Simulation summary

Calculations on tetragonal barium metatitanate with r2SCAN+rVV10 yield a total spin moment per formula unit of 0.00 μB. With r2SCAN+rVV10, we obtain for orthorhombic AgNpRbS3 [Cmcm, orthorhombic] a total magnetic moment of 3.0 μB per formula unit. With r2SCAN+U+rVV10, we obtain for monoclinic HO6V3 [Cm, monoclinic] a total spin moment per formula unit of 4.0 μB. With r2SCAN meta-GGA, we obtain for rhombohedral IrO6Sr4 [R-3c, rhombohedral] a total spin moment of 1.00 μB per formula unit. Calculations on tetragonal NpB4 (neptunium tetraboride) [P4/mbm, tetragonal] with r2SCAN meta-GGA yield a total magnetic moment per formula unit of 0.00 μB. With r2SCAN meta-GGA, we obtain for triclinic B8Hf3O20Sn [P1, triclinic] a net magnetic moment per f.u. of 0.00 Bohr magnetons. Calculations on tetragonal Al3GeSr [P4/mmm, tetragonal] with r2SCAN meta-GGA yield a net magnetic moment per f.u. of 0.00 Bohr magnetons. Calculations on trigonal CaIrMnO6 [P-31c, trigonal] with r2SCAN meta-GGA yield a net moment per formula unit of 0.00 μB. Calculations on trigonal AsBa2 [P-3m1, trigonal] with r2SCAN meta-GGA yield a magnetic moment of 0.00 μB/formula unit. With r2SCAN+U, we obtain for CsCrF4 [P-62m] a total spin moment of 0.00 μB/formula unit. With r2SCAN meta-GGA, we obtain for tetragonal AuCa4LiSi2 [I4/mcm, tetragonal] a total spin moment per formula unit of 0.00 μB. With HSE06 hybrid DFT, we obtain for monoclinic ReSe4Sn [C2/m, monoclinic] (remark: another spin order may be lower) a total magnetic moment of 2.74 μB per formula unit. With r2SCAN meta-GGA, we obtain for orthorhombic GeMg5Rh6 [Immm, orthorhombic] a total magnetic moment per formula unit of 0.00 μB. With r2SCAN+rVV10, we obtain for monoclinic CsCuCl3 (caesium copper trichloride) [C2/m, monoclinic] a magnetic moment per formula unit of 1.0 μB. With r2SCAN meta-GGA, we obtain for cubic BRu3Ta [Pm-3m, cubic] a net moment of 0.00 μB/formula unit. With r2SCAN meta-GGA, we obtain for Cu2Al [I4/mmm] a total magnetic moment of 0.00 μB/formula unit. Calculations on orthorhombic BaFe2N4Sr2 [Immm, orthorhombic] with r2SCAN meta-GGA yield a magnetic moment of 0.00 μB/formula unit. With r2SCAN+D3(BJ), we obtain for Pt2RhCu3 [P4/mmm] (remark: another spin order may be lower) a total magnetic moment of 1.35 μB/formula unit. With r2SCAN meta-GGA, we obtain for monoclinic Ag5InSn [P2_1/m, monoclinic] a total magnetic moment of 0.00 μB/formula unit. With r2SCAN meta-GGA, we obtain for monoclinic B16Co15Ge [Cm, monoclinic] a net magnetisation of 0.00 μB per formula unit. With r2SCAN meta-GGA, we obtain for triclinic AgGaSe5Zn3 [P1, triclinic] a total spin moment of 0.00 μB/formula unit. Calculations on La3LuO6 [Ia-3] with r2SCAN meta-GGA yield a total spin moment of 0.00 μB/formula unit. With r2SCAN+rVV10, we obtain for rhombohedral LuNaTe2 [R-3m, rhombohedral] a total spin moment of 0.00 μB/formula unit. With HSE06+D3, we obtain for orthorhombic FHO [P2_12_12_1, orthorhombic] a magnetic moment of 0.00 μB/formula unit.